Computed values

Within learned potential, on a structure that it relaxed and DFT didn't, the monoclinic Fe$_{2}$Pt$_{3}$Al (310) surface (C2/m) (slab: large) is found to have a MLIP adsorption energy of O (MLIP-relaxed structure, no DFT relaxation) of -0.30 eV.